Calculated properties

PBEsol on HSE06 bands run on phenacite-type Ge3N4, holes (remark: At their thermal speed the carriers would travel less than 0.5 nm between collisions, so transport in bands, which the calculation assumes, doesn't hold) finished: carrier drift mobility (300 K) = 2.9 cm²/Vs, weighted mobility (T = 300 K) = 41 cm²/Vs, carrier diffusion coefficient at room temperature = 0.075 cm²/s, momentum scattering time (300 K) = 5.0 fs, percentage of resistivity due to acoustic-phonon scattering, rounded to the nearest 5 percent = 5, conductivity effective mass m*_c at room temperature = 3.0 m_0